Computed values

With r2SCAN, we obtain for YAg2 (I4/mmm) a one-dimensional rms displacement of Y atoms at 298 K of 0.089 Å and a one-dimensional rms displacement of Ag atoms at 298 K of 0.109 Å.

Calculations on CsTiCl5 (Imm2) with r²SCAN+rVV10 shifted to the HSE06 gap yield a static index of refraction (electronic only) of 1.70, an optical dielectric constant of 2.90, a refractive index n (λ = 589 nm) of 1.76, a long-wavelength birefringence of 0.083, an optical anisotropy Δn (589 nm) of 0.104 and an Abbe no. of 17.

Calculations on the (21-32) face of TlIn2I3 (P-3m1) with r²SCAN+rVV10 yield a surface ionization potential of 5.4 eV.

With the study of adsorption in HSE06 (starting from r²SCAN's structures), we obtain for the (001) face of Sn3WO6 (C2/c) an E_ads of OH (HSE06) of 0.96 eV.

With AM05, we obtain for NaFeH3 (P63/mmc) (up-up-down-down spin configuration) a total magnetic moment per atom of 0.0 μ_B/atom.

With HSE06, we obtain for Ag on Zr's site in amorphous ZrO2 (mean over sites) (remark: this method failed its lab check; a learned potential made the glass) an Anderson effective correlation energy U for the -2 charge state of 0.40 eV.

Calculations on SrAgAl3 (Cmcm) with r2SCAN yield a volume per atom of 22 Å3/atom.

With r²SCAN+rVV10, we obtain for the Ca2Sn(100) [Pnma]/MgTi2O5(110) [Cmcm] interface a work per unit area to separate the interface into two free surfaces of 1.29 J m-2, a shortest distance across the interface of 2.21 Å and an interface dipole potential of -0.93 eV.

Calculations on CrW3O12 (P1) with r2SCAN yield a second-order elastic constant C44 of 55.3 GPa, a second-order elastic constant C55 of 57.0 GPa, a second-order elastic constant C66 of 21.2 GPa, a second-order elastic constant C14 of 21.4 GPa, a second-order elastic constant C15 of -0.1 GPa and a second-order elastic constant C16 of -1.2 GPa.

With r²SCAN+rVV10, we obtain for the Si(110) [Fd-3m]/SrIn2O4(001) [Pnma] interface, fit 3 a work per unit area to separate the interface into two free surfaces of 1.97 J m-2, a shortest distance across the interface of 1.70 Å and an interface dipole potential of 1.85 eV.

With r²SCAN+rVV10, we obtain for As3Se4 (C2/m) a mean imaginary part of the interband dielectric function from 800 to 2500 nm of 40.

Calculations on Ti2CoAl3 (P4/mmm) with r²SCAN+rVV10 yield a density of states N(E) averaged over approximately E_F ± 0.4 eV of 0.688 states/eV per atom.

Calculations on Pm-3m RuAl(110) on I-42d CuPN2(110) with r²SCAN+rVV10 with HSE06 band edges (remark: this method failed a lab check: a barrier's change between two metals on one substrate) yield an electron Schottky barrier of 2.10 eV and a hole Schottky barrier of 1.19 eV.

Calculations on lithium azide (LiN3) (C2/m) with vdW-DF2 (remark: from a calculation that gave no moduli) yield an elastic tensor component C11 of 65.2 GPa, an elastic tensor component C12 of 22.3 GPa, an elastic tensor component C13 of 13.1 GPa, an elastic tensor component C33 of 145 GPa, an elastic tensor component C44 of 0.1 GPa and an elastic tensor component C66 of 15.5 GPa.

With HSE06, we obtain for BaCa2VF8 (P2/m) a max. abs. magnetic moment per V atom (within atomic spheres) of 2.34 μB.

Calculations on Y3Zn2CdIn6 (C2/m) (+1% uniaxial strain parallel to [010]) with r²SCAN+D3(BJ)-ATM yield a calculated bandgap energy of 0.0 eV.